First-principles data

Q: What does r2SCAN, with a whole hole give for ZrNb3Fe8 in P-4m2 (element: Fe, hole: whole) (remark: may be 1 to 2 eV off in a magnet with no gap)?
A: The first inflection of the Fe K edge with a whole hole is 7117.4 eV, the first peak of the Fe K edge with a whole hole is 7129.7 eV and the tallest peak of the Fe K edge with a whole hole is 7129.7 eV.